Simulation summary

[r2SCAN] rhombohedral Li2YO6I (space group R-3): volume of the conventional unit cell (hexagonal axes) = 346.5 Å³, number of atoms in the cell = 30, volume per atom = 11.55 Å³
[r2SCAN+D4] tetragonal SbPO4 (space group I41): unit cell volume = 289.2 Å³, number of atoms in the cell = 24
[r2SCAN] ThOF2 (space group Pmmn): cell volume (8 atoms) = 101.1 Å³, volume per atom = 12.64 Å³
[AM05] tetragonal Al3GaTe4 (space group I-42m): unit cell volume = 427.0 Å³, number of formula units Z = 2
[LDA] tetragonal MgSnBi2 (space group P4/mmm): cell volume (Z = 1) = 106.6 Å³
[optB88-vdW] WC-type RuB: cell volume (Z = 1) = 20.48 Å³, volume per atom = 10.24 Å³
[r2SCAN+D3(BJ)] YInI (space group P-3m1): unit cell volume (Z = 2) = 197.1 Å³
[HSE06] tetragonal Cu2AgIn2Sn (space group P-4m2): volume of the conventional unit cell (6 atoms) = 122.7 Å³
[HISS] tetragonal BaMgO2 (space group P4/mmm): volume of the unit cell = 65.68 Å³, number of atoms in the cell = 4
[LDA] tetragonal NbNi (space group P4/mmm): volume of the unit cell = 27.26 Å³, number of formula units Z = 1
[r2SCAN+rVV10] cubic Cs2MgInBr6 (space group Fm-3m): unit cell volume = 1330 Å³, number of atoms in the cell = 40, volume per atom = 33.26 Å³
[PBE] trigonal AuCu9Ga2 (space group P3m1): cell volume V (Z = 1) = 162.0 Å³
[MACE-MPA-0 (machine-learned potential)] tetragonal Sr2TiSnO6 (space group P4/mmm): volume of the conventional unit cell = 130.4 Å³, number of formula units Z = 1, volume per atom = 13.04 Å³
[r2SCAN] orthorhombic VCoSb (space group Pmm2): unit cell volume = 195.8 Å³, number of atoms in the cell = 12
[r2SCAN+D4] iseite (Mn2Mo3O8): unit cell volume = 293.8 Å³, number of formula units Z = 2, volume per atom = 11.30 Å³
[PET-MAD-S 1.6+D3(BJ) (machine-learned potential)] InGa3Se4 (space group P3m1): unit cell volume = 203.9 Å³, number of formula units Z = 1
[r2SCAN+U] orthorhombic CuNb2O6: cell volume V (36 atoms) = 407.5 Å³, volume per atom = 11.32 Å³
[PBE] MnCuAs (space group P-62m): cell volume = 134.1 Å³, number of formula units Z = 3
[r2SCAN] tetragonal KPt4Ge2 (space group P42/mnm): cell volume = 247.1 Å³, number of atoms in the cell = 14, volume per atom = 17.65 Å³
[SevenNet-l3i5 (machine-learned potential)] cubic K2HfTaO6 (space group Fm-3m): unit cell volume (Z = 4) = 551.7 Å³
[HSEsol] monoclinic ZnPN (space group Cc): cell volume V = 307.2 Å³, number of atoms in the cell = 24
[r2SCAN+rVV10] CaB2C2 (space group I4/mcm): cell volume (20 atoms) = 209.2 Å³, volume per atom = 10.46 Å³
[rev-vdW-DF2] monoclinic PtReTe4 (space group P2/m): volume of the unit cell (Z = 1) = 153.0 Å³
[r2SCAN] monoclinic CaPt2Al3 (space group C2/m): unit cell volume = 656.6 Å³, number of formula units Z = 6, volume per atom = 18.24 Å³
[r2SCAN] HfFeRhIn (space group F-43m): volume of the conventional unit cell (16 atoms) = 262.1 Å³
[PBEsol] tetragonal NaAlGe (space group P4/nmm): cell volume = 126.2 Å³, number of formula units Z = 2
[revPBE+D3(BJ)] orthorhombic TlSbI4 (space group Cmmm): unit cell volume (12 atoms) = 545.7 Å³
[r2SCAN] monoclinic Na3LiZr2O6 (space group C2/m): volume of the unit cell = 286.1 Å³, number of formula units Z = 2
[HSE06+D3] monoclinic BiIn2Sb3Te9 (space group Cm): unit cell volume (Z = 2) = 965.7 Å³, volume per atom = 32.19 Å³
[r2SCAN] trigonal RbNaCu2Se2 (space group P-3m1): cell volume = 137.0 Å³, number of formula units Z = 1
[PET-MAD-S 1.6 (machine-learned potential)] orthorhombic W4Mo3 (space group Fmm2): unit cell volume = 445.0 Å³, number of formula units Z = 4, volume per atom = 15.89 Å³
[r2SCAN] tetragonal Sr2Cu2CoO2Se2 (space group I4/mmm): unit cell volume (18 atoms) = 301.7 Å³